At the DFT-PBEsol level, CsNaGeF6 (F-43m, No. 216) shows a volume of the unit cell (Z = 4) of 610.6 Å³.

According to DFT-PBE, beta-molybdenum digermanide (I4/mmm, No. 139) has a unit cell volume (6 atoms) of 92.28 Å³ and a volume per atom of 15.38 Å³.

At the DFT-r2SCAN level, MnNiGa2 intermetallic (P4/mmm, No. 123) shows a unit-cell volume of 51.64 Å³ and a number of atoms in the cell of 4.

According to SCAN, Ca2MgTiO5 (calcium magnesium titanium oxide) (Ima2, No. 46) has a unit cell volume of 445.0 Å³ and a number of formula units Z of 4.

At the DFT-PBE level, LaBiTi2O6 (R32) shows a cell volume V (hexagonal axes, Z = 3) of 373.0 Å³ and a volume per atom of 12.43 Å³.

At the DFT-PBEsol level, TaRh2Al intermetallic (I4/mmm, No. 139) shows a conventional cell volume (Z = 2) of 116.4 Å³.

At the DFT-PBEsol level, KTbGeSeS3 (P212121) shows a volume of the unit cell (28 atoms) of 718.8 Å³ and a volume per atom of 25.67 Å³.

At the MACE-MPA-0 (machine-learned potential) level, HfFeIrZn (F-43m) shows a unit cell volume of 240.8 Å³ and a number of atoms in the cell of 16.

At the SevenNet-l3i5 (machine-learned potential) level, Ca3Al2S5Se (R3) shows a conventional cell volume (hexagonal axes, 33 atoms) of 877.0 Å³.

At the DFT-PBEsol level, In6AuNiCoPd (Pm, No. 6) shows a volume of the conventional unit cell of 189.4 Å³ and a number of atoms in the cell of 10.

At the optB88-vdW level, Zn4As2S (P4/mmm, No. 123) shows a cell volume of 139.7 Å³, a number of formula units Z of 1 and a volume per atom of 19.96 Å³.

At the PET-OMat-S (machine-learned potential) level, La3RhAl3Ge2 (lanthanum rhodium aluminum germanide) (P-62m, No. 189) shows a cell volume V (Z = 1) of 203.9 Å³.